First-principles data

r²SCAN+rVV10 predicts that SrCu2Te2 in P-3m1 (remark: has imaginary modes; without LO-TO splitting) has a highest-frequency Γ mode without LO–TO splitting of 150 cm-1.
DFT (r2SCAN) predicts that Ca3UO6 in R-3 has a C11 of 170 GPa, a C12 of 65.2 GPa, a C13 of 78.8 GPa, a C33 of 143 GPa, a C44 of 40.9 GPa and a C14 of 0.1 GPa.
DFT (r2SCAN) predicts that Lu2Ni21B6 in Fm-3m has a mean Bader effective charge Q_B of Lu of 1.54 e, a mean Bader effective charge Q_B of Ni of -0.06 e and a mean Bader effective charge Q_B of B of -0.30 e.
r²SCAN+rVV10 predicts that AgMg(110) on B-ended VB2(0001) (aluminium diboride structure) has a reversible work per unit area to separate the interface into two free surfaces of 2.72 J m⁻², a W_ad (capped at 2γ_metal) of 2.18 J m⁻², a Young's contact angle of 0 deg and a vertical distance across the interface of 2.13 Å.